DFT results

r²SCAN+rVV10 gives Na3MnNp2Te6 (space group C2/m) a volume of 31 Å³/atom.
r²SCAN+D3(BJ) gives SiTeS₄ (space group P2/m) a formation energy of -0.3 eV/atom.
MACE-MPA-0+D3(BJ) (machine-learned potential) gives Li2TeBr6 (space group P-31m) an elastic constant C44 of 6.68 GPa, a highest zone-centre vibration of the computed cell of 285.7 cm⁻¹ and a Poisson's ratio (Hill average) of 0.252.
r²SCAN predicts that CaAu3AlSn (space group C2/c) has an electrons per atom (filled shells, Sn 5p) of 3.0 and a band centre from the Fermi level (filled shells, Sn 5p) of -2.98 eV.
r²SCAN+rVV10 predicts that the rhombohedral KHoS₂(101̄4)/cubic SrTiO₃(110) interface has a work of separation of 0.78 J/m², a shortest distance across of 2.22 Å and an interface dipole of 0.01 eV.
r²SCAN predicts that InScGe (space group Cmcm) has a resistivity times mean free path along worst axis of 31.2 ×10⁻¹⁶ Ω m².
r²SCAN predicts that Ga₃AuPt₄Y₂ (space group P4̄m2) has a reflectance (450 nm) of 40 %, a reflectance (550 nm) of 50 %, a reflectance (633 nm) of 59 % and a reflectance (650 nm) of 61 %.
HSE12 predicts that CuYSTe (space group R3̄m) has a lowest optical phonon at the zone centre (negative if imaginary) of 30.88 cm⁻¹.